Simulation summary

compound	symmetry	case	functional	remark	result
ZrSn(PO4)2	C2/m	-	DFT-r2SCAN	-	ΔE_f -2.57 eV per atom
FePd6Ga	P4/mmm	-	DFT-r2SCAN	-	shear modulus 52.3 GPa; Young's modulus E 143 GPa; Poisson's ratio 0.37; density 10.9 g/cc; inverse volume compressibility 180 GPa; A_U 1.3
Zr4ZnAl	I422	-	DFT-r2SCAN	-	EFG tensor eigenvalue V_zz for Zr 5.63 ×10²¹ V/m²; η_Q(Zr) 1; Zr quadrupolar coupling magnitude 23.9 MHz; highest zero-field quadrupole resonance frequency of the Zr nuclei 6.34 MHz; EFG tensor eigenvalue V_zz for Zn 3.47 ×10²¹ V/m²; η_Q(Zn) 0.00
Co8MnRh15S32	R-3m	-	DFT-r2SCAN	-	density 5.42 g/cc; ΔE vs. competing phases 6 meV per atom; energy of cohesion 4.50 eV per atom
Y2ZnIn	P4/mmm	ε_[001] = -2.4%, uniaxial	HISS	-	lowest q = 0 optical phonon frequency ν_opt (minus sign if imaginary) 109.2 cm-1
antimony(III) telluride	C2/m	-	r2SCAN+rVV10	-	electron effective mass at 7° from [10−1] 0.067 m_0; electron effective mass along the b axis 0.94 m_0; electron effective mass at 14° from [101] 1.3 m_0
TaWS2Se2	P3m1	-	rVV10	without LO-TO splitting	highest-frequency Γ mode without LO–TO splitting 384 cm-1
InSbTe2	R3m	-	HSE06 + spin-orbit coupling	-	Seebeck coefficient S (undoped, DOS scattering, 300 K) -12 μV/K; Seebeck coefficient S (undoped, DOS scattering, 600 K) -4 μV/K
Co3PdSb8	P2/m	-	DFT-r2SCAN	-	N(E_F) with SOC 0.26 per eV per atom
Rb2ReI2Cl4	C2/m	-	DFT-HSE06	-	calculated E_gap 2.83 eV
NaMn2Te3	C2/m	-	DFT-r2SCAN	-	volume 31.8 Å^3/atom
ZnTaO3F	P-1	holes	r2SCAN + spin-orbit coupling	-	S (600 K, doping 1e+18 cm⁻³) 786 μV/K; S (600 K, doping 1e+19 cm⁻³) 587 μV/K; S (600 K, doping 1e+20 cm⁻³) 390 μV/K; S (600 K, doping 1e+21 cm⁻³) 199 μV/K